Compound & Symmetry & Functional & Result \\
\hline
InAl3P3Sb & Pmm2, #25 & PET-MAD-S 1.6 (machine-learned potential) & unit cell volume 190.7 Å³; number of formula units Z 1 \\
Ba4In4AsP3 & Pm, #6 & SevenNet-0 (machine-learned potential) & volume of the unit cell (12 atoms) 384.5 Å³ \\
EuGaAl2As & P3m1, #156 & PBEsol & cell volume (Z = 1) 107.9 Å³ \\
FeSnSe3 & P-1, #2 & HSE06+D3 & cell volume V 222.8 Å³; number of atoms in the cell 10; volume per atom 22.28 Å³ \\
zhangpeishanite (BaFCl) & - & PBEsol & volume of the unit cell (6 atoms) 136.5 Å³; volume per atom 22.76 Å³ \\
Ga5N2As2Sb & R3m, #160 & HSE12s & unit cell volume (hexagonal axes, Z = 3) 568.2 Å³ \\
9R-zinc sulfide & - & HSE06 & unit cell volume (hexagonal axes) 359.5 Å³; number of formula units Z 9 \\
Ga4Al4N5P3 & Pm, #6 & PET-OMat-S (machine-learned potential) & unit cell volume 229.6 Å³; number of atoms in the cell 16 \\
TlTeS & P21/c, #14 & revTPSS & cell volume 345.6 Å³; number of formula units Z 4 \\
Rb2MgGeO4 & I-4, #82 & PBEsol & unit cell volume (16 atoms) 264.6 Å³ \\
GaAl4Sb5 & Imm2, #44 & PBEsol & volume of the conventional unit cell 584.0 Å³; number of atoms in the cell 20; volume per atom 29.20 Å³ \\
LuBa2Cu3O6 & P4/mmm, #123 & PBEsol & unit-cell volume 170.9 Å³; number of atoms in the cell 12; volume per atom 14.24 Å³ \\
nickel carbide & R-3c, #167 & PBEsol & cell volume V (hexagonal axes, 24 atoms) 228.0 Å³ \\
Ti2TaS6 & C2/m, #12 & r2SCAN+rVV10 & cell volume (Z = 2) 357.3 Å³ \\
NiFePa2O8 & I-4 & r2SCAN+U & unit cell volume (Z = 2) 287.0 Å³ \\
Hf2Ti2N3Cl2 & P-3m1, #164 & LDA & cell volume V (9 atoms) 116.9 Å³; volume per atom 12.99 Å³ \\
Na4Lu4Se5S3 & Cm & PET-OMAD-S (machine-learned potential) & cell volume 741.1 Å³; number of atoms in the cell 32 \\
Pu2Fe & P-62m, #189 & PET-OMat-S (machine-learned potential) & cell volume (Z = 3) 187.6 Å³ \\
Si3(BO3)N3 & P63/m, #176 & r2SCAN & unit cell volume (20 atoms) 220.0 Å³; volume per atom 11.00 Å³ \\
Cd2AlGaBi2Te2 & Pm, #6 & PBEsol & unit cell volume 262.1 Å³; number of atoms in the cell 8 \\
WZ gallium arsenide & - & HSE06 & volume of the unit cell 91.74 Å³; number of atoms in the cell 4 \\
MgCdTe2 & P3m1, #156 & PBEsol & volume of the unit cell 135.3 Å³; number of atoms in the cell 4 \\
SrZn2 & Imma & r2SCAN & conventional cell volume (12 atoms) 280.0 Å³ \\
GeSiN2O & Cm, #8 & PBE & unit-cell volume (20 atoms) 261.9 Å³; volume per atom 13.10 Å³ \\